First-principles data

Compound	Symmetry	Case	Functional	Remark	Result	experimental value
CdSiPAs	I212121	-	DFT-PBEsol	-	bulk modulus 75 GPa	-
Ce2Co3Al	R-3m	-	DFT-r2SCAN	-	volume 16 Å³/atom	-
zircon (ZrSiO4)	-	mobile holes (h⁺)	HSE06 + spin-orbit coupling	-	highest power factor over relaxation time (300 K) 11 ×10¹⁰ W/(m K² s); highest power factor over relaxation time (600 K) 40 ×10¹⁰ W/(m K² s); highest power factor over relaxation time (900 K) 63 ×10¹⁰ W/(m K² s)	-
GaAl2B2As5	R3m	-	PET-OMat-S (machine-learned potential)	-	formation energy -0.1 eV/atom	-
MnNb2N3	P6322	-	DFT-r2SCAN	-	density 7.46 g/cm³; energy above competing phases -4 meV/atom; cohesive energy 6.18 eV/atom; states at Fermi level 0.02 per eV per atom	-
Rb2ZnGeSe4	I-42m	-	DFT-HSE06	-	calculated band gap 2.7 eV	-
Ba6SrZr(BO3)6	R-3	substitutional Tb on the Sr site	r²SCAN with HSE06 band edges	further charges may be stable	zero phonon line (hole capture at charge 0) 4.50 eV; relaxation energy (hole capture at charge 0) 1.15 eV; mean phonon energy (hole capture at charge 0) 82 meV; lower bound on the Huang Rhys factor (hole capture at charge 0) 14.0; classical barrier to nonradiative capture (hole capture at charge 0) 2.45 eV; emission peak if radiative (hole capture at charge 0) 3.35 eV	-
AgGa5S8	P-42m	at 600 K	DFT-r2SCAN	-	frequency below which heat is carried (50%) 62 cm-1; frequency below which heat is carried (90%) 120 cm-1	-
Sr2NiPdO5	Cmc21	-	r²SCAN+U	-	mean Bader charge (Sr) 1.59 e; mean Bader charge (Ni) 1.22 e; mean Bader charge (Pd) 1.38 e; mean Bader charge (O) -1.15 e	-
PdGeTeO6	P-31c	-	DFT-r2SCAN	-	electrons per atom (filled shells, Pd 4d) 8.4; band centre from the valence band top (filled shells, Pd 4d) -1.71 eV; electrons per atom (filled shells, Ge 4s) 0.6; band centre from the valence band top (filled shells, Ge 4s) -8.42 eV; electrons per atom (filled shells, Ge 4p) 0.9; band centre from the valence band top (filled shells, Ge 4p) -5.42 eV	-
BaMgSiO4	P63	n-type conduction	r²SCAN + spin-orbit coupling	-	highest power factor over relaxation time (300 K) 2.9 ×10¹⁰ W/(m K² s); highest power factor over relaxation time (600 K) 8.6 ×10¹⁰ W/(m K² s); highest power factor over relaxation time (900 K) 15 ×10¹⁰ W/(m K² s)	-
PtSiSb	Pbca	at 600 K	DFT-r2SCAN	-	lattice thermal conductivity 7.3 W/(m K); isotopically pure lattice thermal conductivity 7.4 W/(m K); lattice thermal conductivity in 100 nm grains 4.5 W/(m K); lattice thermal diffusivity 3.5 mm²/s; isochoric heat capacity 2.07 MJ/(m³ K); heat capacity weighted anharmonic linewidth percent of frequency 1.2	-
IrTe6Br3	R-3c	-	HSE06+D3	-	net magnetic moment 0.0 μB/atom	-
Ce2N2S	P-3m1	-	DFT-r2SCAN	-	field gradient Vzz (Ce) 1.74 ×10²¹ V/m²; field gradient's asymmetry (Ce) 0.00; field gradient Vzz (N) -0.30 ×10²¹ V/m²; field gradient's asymmetry (N) 0.00; quadrupole coupling size (N) 0.147 MHz; highest NQR line (N) 0.111 MHz	-
Ni3Sn-type ZrNi3	-	-	DFT-r2SCAN	-	plasma energy (a) 2.1 eV; plasma energy (c) 2.9 eV	-
karrooite (MgTi2O5)	-	Ti vacancy	r²SCAN with HSE06 band edges	further charges may be stable	unpaired electrons (charge -4) 0.00	-
Ta2Rh2InSb	I-42d	-	HSE06 + spin-orbit coupling	-	undoped carriers of each sign (600 K) 5.4e+14 per cm³; undoped carriers of each sign (900 K) 7.9e+16 per cm³	-
HfZrO4	P4/nbm	-	DFT-r2SCAN	-	mean electron effective mass 0.91 m_e	-
CeFeSi-type TbTiGe	-	-	DFT-r2SCAN	-	shear modulus 58.0 GPa; Young's modulus 144 GPa; Poisson ratio 0.24; density 7.31 g/cm³; hydrostatic bulk modulus 91.4 GPa; universal anisotropy index 0.68	-
CsTlGeOSe2	C2/m	-	r²SCAN+rVV10	-	mean Bader basin volume (Cs) 38.0 Å³; mean Bader basin volume (Tl) 32.4 Å³; mean Bader basin volume (Ge) 12.5 Å³; mean Bader basin volume (O) 17.2 Å³; mean Bader basin volume (Se) 38.6 Å³	-
CaCo2In3	Cmcm	-	DFT-r2SCAN	-	density 6.90 g/cm³	-
SrLaPt2Ga2	P-3m1	-	DFT-PBEsol	without LO-TO splitting	highest zone-center phonon frequency 198 cm-1	-
Cs4CeAc3S8	R-3m	-	r²SCAN+rVV10	-	volume 34 Å³/atom	-
melt-quenched amorphous 64.6ZrO2-32.8HfO2-2.6La2O3 (mol%)	-	-	r²SCAN+rVV10	a learned potential made the glass; this method failed its lab check; its conductivities tend to be low	Allen-Feldman thermal conductivity at 300 K 0.929 W/(m K); thermal diffusivity at 300 K 0.370 mm²/s	-
Ag2In3	P-3m1	-	DFT-HSE06	-	volume 23 Å³/atom	-
EuPd3Al2	P6/mmm	-	DFT-r2SCAN	-	site moments (Eu) 6.83 μB	-
Cs2SnSe2S	C2/m	-	r²SCAN + spin-orbit coupling	-	r2SCAN gap with the coupling 2.43 eV	-
Ca3PdBi3	C2/m	-	DFT-HSE06	-	calculated band gap with spin-orbit coupling 0.00 eV	-
Ti6RhC4	Cmcm	-	DFT-r2SCAN	-	interband ε2 (3 eV) 16; interband ε2 (5 eV) 11	-
Zr3TaIn2C2	P3m1	-	SevenNet-l3i5 (machine-learned potential)	without LO-TO splitting	highest zone-center phonon frequency 533 cm-1	-
Na2AuSb	Cmcm	substitutional Sn on the Sb site	r²SCAN+rVV10 with HSE06 band edges	-	zero phonon line (hole capture at charge -1) 0.42 eV; relaxation energy (hole capture at charge -1) 0.14 eV; emission peak if radiative (hole capture at charge -1) 0.29 eV; emission width at 300 K (hole capture at charge -1) 0.20 eV	-
NiGa2S4	C2	-	DFT-r2SCAN	-	Curie Weiss temperature -81 K	NiGa2S4 (phase not stated): Curie-Weiss temperature -80 K (approximate, printed as magnitude for antiferromagnet)